DFT results

HSE06 gives a defect pair of Ga-site Be and an interstitial Li atom in GaN a binding energy (positive if they attract) (Fermi level at the valence band's top) of 0.46 eV, a binding energy (positive if they attract) (Fermi level at mid-gap) of 0.87 eV, a binding energy (positive if they attract) (Fermi level at the conduction band's bottom) of 0.87 eV and a binding energy (positive if they attract) (between neutral defects) of 3.66 eV.
HSE06 gives a defect pair of Hf-site Ca and Hf-site La in baddeleyite-type HfO2 a binding energy (positive if they attract) (Ca_Hf(-2) + La_Hf(-1) → Ca_Hf–La_Hf(-3)) of -0.30 eV.
HSE06 gives Al on Zr's site next to Ca on Zr's site in monoclinic ZrO2 [P21/c] a binding energy (positive if they attract) (Al_Zr(-1) + Ca_Zr(-2) → Al_Zr–Ca_Zr(-3)) of 0.02 eV.
r2SCAN gives a defect pair of B-site C and B-site C in c-BN a binding energy (positive if they attract) (C_B(+1) + C_B(+1) → C_B–C_B(+2)) of -0.79 eV, a binding energy (positive if they attract) (C_B(0) + C_B(+1) → C_B–C_B(+1)) of 0.51 eV and a binding energy (positive if they attract) (C_B(-1) + C_B(+1) → C_B–C_B(0)) of 1.54 eV.
HSE06 gives a defect pair of O-site C and a missing O atom in bixbyite In2O3 [Ia-3, cubic] a binding energy (positive if they attract) (C_O(+2) + v_O(+1) + 3 e⁻ → C_O–v_O(0)) of 1.59 eV.
PBE0 gives Ti on Hf's site next to a vacancy of O in HfSiO4 [I41/amd] (remark: some electrons of Ti_Hf–v_O(-3) may be the host's own) a binding energy (positive if they attract) (Ti_Hf(-1) + v_O(-2) → Ti_Hf–v_O(-3)) of 0.29 eV.
HSE06 gives a defect pair of substitutional Al and substitutional Au in Si a binding energy (positive if they attract) (Al_Si(-1) + Au_Si(+1) + h⁺ → Al_Si–Au_Si(+1)) of 1.32 eV, a binding energy (positive if they attract) (Al_Si(-1) + Au_Si(+1) → Al_Si–Au_Si(0)) of 1.17 eV, a binding energy (positive if they attract) (Al_Si(-1) + Au_Si(0) → Al_Si–Au_Si(-1)) of 0.76 eV and a binding energy (positive if they attract) (Al_Si(-1) + Au_Si(-1) → Al_Si–Au_Si(-2)) of 0.46 eV.